First-principles data

HgRb₂SeBr₆ (I4/mmm) by r2SCAN+rVV10 -> computed band-gap energy 1.17 eV
Sr₄AsNTe (Cmcm) by r2SCAN+rVV10 -> stiffness coefficient c11 87.5 GPa, stiffness coefficient c12 22.5 GPa, stiffness coefficient c13 28.3 GPa, stiffness coefficient c22 91.3 GPa, stiffness coefficient c23 25.2 GPa, stiffness coefficient c33 86.2 GPa
half-Heusler PtHfGe (F4̄3m), +0.8% biaxial strain in the (111) plane by mTASK -> computed band-gap energy 1.46 eV
C7H7IN2O (C2/c) by r2SCAN+rVV10 -> computed direct gap Eg^dir 3.03 eV, bandgap calculated with spin–orbit coupling (SOC) 2.98 eV
uranium pentoxide (C2/c) by r2SCAN+U -> hole effective mass along the c axis 21 m₀
AlZn₂Ba (R3̄m), neutral Zn_Al, 32-atom cell, from the pure elements by PBEsol -> energy of formation -0.01 eV
Al₂MnV (F4̄3m) by HSE06 -> volume per atom 12.5 A^3/atom
D019 SnTi₃, Ag_Sn, 16.7% Ag by LDA (remark: doubtful: the average over energy may be far from the value at the Fermi level itself, and can even change the other way) -> DOS near EF (about ±0.4 eV) 1.168 states/eV per atom
Pd₈Tm₃Sb₄ (Fm3̄m) by r2SCAN -> crystal density 10.90 g cm⁻³, decomposition energy ΔEd (compound minus competing phases) 42 meV per atom, density of states at the Fermi level 0.55 per eV per atom
InBi4 (C2/m) by r2SCAN+rVV10 -> real part of the dielectric function at 633 nm -25, imaginary permittivity ε″ at 633 nm 20
ZrVS2Se2 (P-6m2), on the lattice of MoVS2Se2 by LDA -> total magnetic moment per atom 0.07 μB/atom
SnSi₃₅C₃₆(101̄0) surface (P3m1), against: water by r2SCAN+rVV10 -> surface semilocal ionization energy 5.79 eV, surface electron affinity χ from a semilocal functional 3.22 eV
C₁₀H₁₈AgN₃O₆ (P1̄) by r2SCAN+rVV10 -> DOS effective mass md* of the conduction band 12 m₀, effective density of states in the conduction band at 300 K 1.1e+21 per cm³, E_CB2 − E_CB1 0.04 eV, mh 5.5 m₀, density-of-states mass md* for holes 6.6 m₀, effective density of states in the valence band at 300 K 4.3e+20 per cm³
Mn₃MoV₂B₄ (Amm2) by r2SCAN -> ρλ along the worst axis 25.8 ×10⁻¹⁶ Ω m², current spin polarization -26 %
Ni₅P₆TeO₂₄ (R3) by HSE06 -> computed direct gap Eg^dir 0.35 eV, bandgap calculated with spin–orbit coupling (SOC) 0.34 eV
CaCoGe (P4/nmm) by PBEsol -> bulk elastic modulus 62 GPa